Calculations on Sn2Pb3Si3 in Cmm2 with PBEsol yield a unit cell volume (Z = 2) of 489.6 Å³.

With PBEsol, we obtain for LaYCo$_2$Ni$_6$B$_2$ in P6/mmm, #191 a conventional cell volume of 147.0 Å³ and a number of formula units Z of 1.

Calculations on Mg5Pt4In in P4/mmm with r²SCAN yield a volume of the unit cell of 167.7 Å³ and a number of atoms in the cell of 10.

Calculations on PtNiAl$_2$ in I$\bar{4}$m2, #119 with MS-PBEl yield a cell volume V of 105.8 Å³ and a number of atoms in the cell of 8.

Calculations on Cu$_2$AlInTe$_4$ in I$\bar{4}$, #82 with PBEsol yield a unit-cell volume (16 atoms) of 450.0 Å³ and a volume per atom of 28.12 Å³.

Calculations on TaNb$_4$P$_5$ in P$\bar{6}$m2, #187 with r²SCAN yield a unit cell volume of 159.5 Å³ and a number of formula units Z of 1.

Calculations on Ti$_4$RuGe in P3m1, #156 with r²SCAN yield a conventional cell volume of 1111 Å³ and a number of formula units Z of 12.

With HSE06, we obtain for nickel disilicide (NiSi$_2$) in Pnnm, #58 a cell volume V of 80.00 Å³, a number of atoms in the cell of 6 and a volume per atom of 13.33 Å³.

Calculations on PaTl$_3$ in Pm$\bar{3}$m, #221 with r²SCAN yield a cell volume (4 atoms) of 106.8 Å³.

Calculations on PtPdGe2 in Pmc21 with PET-OMat-S (machine-learned potential) yield a conventional cell volume (8 atoms) of 134.0 Å³.

With r²SCAN+rVV10, we obtain for ThSbAs in P4/nmm a unit cell volume (6 atoms) of 158.5 Å³.

With r²SCAN, we obtain for rhenium dinitride (ReN$_2$) in P4/mbm, #127 a conventional cell volume (Z = 2) of 50.22 Å³.

With PBEsol, we obtain for CdZnO2 in Pmc21 a cell volume V of 111.2 Å³, a number of atoms in the cell of 8 and a volume per atom of 13.90 Å³.

Calculations on PtCuAl$_2$ in P4/mmm, #123 with LDA yield a volume of the unit cell (4 atoms) of 53.47 Å³ and a volume per atom of 13.37 Å³.

Calculations on Na$_2$LiNpI$_6$ in R3, #146 with r²SCAN+rVV10 yield a volume of the conventional unit cell (hexagonal axes, Z = 3) of 1112 Å³ and a volume per atom of 37.06 Å³.

Calculations on CaTi$_2$O$_5$ in Pbam, #55 with r²SCAN yield a unit cell volume of 377.6 Å³ and a number of formula units Z of 4.

With PBEsol, we obtain for Ni2Si in P-62m a volume of the unit cell (9 atoms) of 95.87 Å³ and a volume per atom of 10.65 Å³.

With r²SCAN, we obtain for Fe$_2$Co$_2$Al$_7$ in I4/mmm, #139 a volume of the unit cell of 271.5 Å³ and a number of atoms in the cell of 22.

With PET-OMat-S (machine-learned potential), we obtain for MgIr$_3$ in Imm2, #44 a cell volume of 117.7 Å³ and a number of atoms in the cell of 8.

With r²SCAN, we obtain for CuAuGa$_8$ in Cmmm, #65 a conventional cell volume of 366.0 Å³ and a number of atoms in the cell of 20.

Calculations on L10 NiFe in P4/mmm, #123 with revPBE yield a unit cell volume (2 atoms) of 23.14 Å³.

With r²SCAN, we obtain for CuAuCdO in P4mm, #99 a conventional cell volume (Z = 1) of 64.08 Å³.

Calculations on WVZrSnS$_8$ in P$\bar{1}$, #2 with PBEsol yield a cell volume of 248.1 Å³ and a number of atoms in the cell of 12.

With GFN1-xTB (tight binding), we obtain for ZrSi4C5 in R3m a unit cell volume (hexagonal axes, 30 atoms) of 371.4 Å³.

With PBEsol, we obtain for AuAgIn$_8$ in C222, #21 a volume of the conventional unit cell of 493.5 Å³ and a number of formula units Z of 2.

Calculations on rhombohedral TiAlO3 in R3c with LDA yield a cell volume V (hexagonal axes, 30 atoms) of 275.9 Å³ and a volume per atom of 9.198 Å³.

With PET-MAD-S 1.6 (machine-learned potential), we obtain for K2NaAu3Sb2 in R-3m a conventional cell volume (hexagonal axes) of 704.7 Å³ and a number of formula units Z of 3.

With r²SCAN, we obtain for Na6OS2 in P-62m a cell volume (9 atoms) of 162.1 Å³ and a volume per atom of 18.01 Å³.

Calculations on SrNi4Sn2 in I4/mcm with r²SCAN yield a unit cell volume of 474.3 Å³, a number of formula units Z of 4 and a volume per atom of 16.94 Å³.

With SevenNet-0 (machine-learned potential), we obtain for Cd3In2SiO8 in Cm a unit-cell volume (28 atoms) of 381.5 Å³.

With r²SCAN, we obtain for Cu$_3$SF$_2$ in Imm2, #44 a unit cell volume of 150.4 Å³, a number of formula units Z of 2 and a volume per atom of 12.53 Å³.

Calculations on Sc4SSe5 in C2/m with r²SCAN yield a unit cell volume of 477.4 Å³, a number of formula units Z of 2 and a volume per atom of 23.87 Å³.